When HfVSe4 in P21/m is calculated with HSE06+D3(BJ) (remark: doubtful: the cells may be in different spin or electronic states, so their differences needn't come from the stated change; another spin order may be lower), the total spin moment is 1.21 μB per formula unit.
When ZnGaAlSe4 in I-4, no. 82 is calculated with r2SCAN+rVV10, the net magnetic moment is 0.00 μB per formula unit.
We ran HSE06 hybrid DFT on Ni2Cu in P-3m1 and found that its total spin moment per formula unit is 1.63 μB.
We ran r2SCAN meta-GGA on K3Fe2O4 in Fddd, no. 70 and found that its net magnetic moment is 0.00 μB/formula unit.
We ran r2SCAN meta-GGA on NiSn in P63/mmc, no. 194 and found that its total magnetic moment per formula unit is 0.00 μB.
We ran PBEsol+SOC on CeBr3 in P63/m and found that its magnetic moment is 0.94 μB/formula unit.
We ran r2SCAN meta-GGA on HfMn4P2 in P42/mnm, no. 136 and found that its total magnetic moment is 0.00 μB per formula unit.
We ran r2SCAN+U on KTlPu2Br8 in P2/m and found that its total spin moment per formula unit is 0.00 μB.
When chalcopyrite silver aluminum ditelluride is calculated with r2SCAN meta-GGA, the magnetic moment per formula unit is 0.00 μB.
We ran r2SCAN+U on barium chromate(V) in C2/c, no. 15 (remark: the magnetic order is undecided) and found that its total spin moment is 0.00 μB per formula unit.
We ran r2SCAN meta-GGA on actinium(III) iodide in I4/m, no. 87 and found that its total spin moment is 0.00 μB/formula unit.
When TiFe4Au in F-43m, no. 216 is calculated with TM (remark: doubtful), the total spin moment is 8.16 μB per formula unit.
When ZrNbVN3 in P6322, no. 182 is calculated with rSCAN (remark: another spin order may be lower), the total magnetic moment per formula unit is 0.66 μB.
When TlMnCrS3 in P21/m is calculated with r2SCAN meta-GGA, the total magnetic moment is 0.00 μB/formula unit.
We ran LAK on CrFe3 in Pm-3n, no. 223 and found that its net moment is 10.05 μB/formula unit.
When CoFe in R-3m, no. 166 is calculated with r2SCAN meta-GGA, the total spin moment is 4.51 μB per formula unit.
We ran PBE+U on Tl2FeNiO4 in C2/c, no. 15 and found that its magnetic moment per formula unit is 0.00 μB.
When FeRh2In in Fm-3m, no. 225 is calculated with HSE12s, the magnetic moment per formula unit is 5.01 μB.
When Na4Sr2O(PO4)2 in I4/mmm, no. 139 is calculated with r2SCAN meta-GGA, the magnetic moment per formula unit is 0.00 μB.
We ran r2SCAN meta-GGA on Pr2NiSiO6 in R-3 (remark: 4f moments left out) and found that its magnetic moment is 0.00 μB/formula unit.
We ran r2SCAN+rVV10 on Cs3BiTe3 in P213, no. 198 and found that its total magnetic moment is 0.00 μB/formula unit.
When RbCeTe2 in R-3m, no. 166 is calculated with r2SCAN meta-GGA, the total spin moment is 0.00 μB per formula unit.
We ran optB88-vdW on VSeBr in P21/m, no. 11 (remark: another spin order may be lower) and found that its magnetic moment is 2.00 μB per formula unit.
When ScVBr6 in P-31m, no. 162 is calculated with r2SCAN meta-GGA (remark: another spin order may be lower), the magnetic moment per formula unit is 2.0 μB.
We ran HSE06+D3 on Pb3BiO4I in Cmcm, no. 63 and found that its total magnetic moment is 0.00 μB per formula unit.
We ran r2SCAN meta-GGA on Ni2CoS3 in P3m1 and found that its total magnetic moment is 0.00 μB/formula unit.
When Cu3Au-type PtNi3 is calculated with rSCAN, the magnetic moment is 2.78 μB/formula unit.
When ZrCoCu4 in F-43m, no. 216 is calculated with MS1 (remark: another spin order may be lower), the total spin moment is 1.39 μB per formula unit.
We ran DFT (PBEsol) on Cs2Cu2Cl3Br3 in Cm (remark: doubtful) and found that its net magnetisation is 0.05 μB per formula unit.
We ran r2SCAN meta-GGA on CsCl-type caesium iodide in Pm-3m, no. 221 and found that its magnetic moment is 0.00 μB/formula unit.
We ran r2SCAN meta-GGA on Rb2LiSb in P63/mmc, no. 194 and found that its magnetic moment is 0.00 μB/formula unit.
We ran r2SCAN meta-GGA on La4Mg in I4/mmm and found that its magnetic moment per formula unit is 0.62 μB.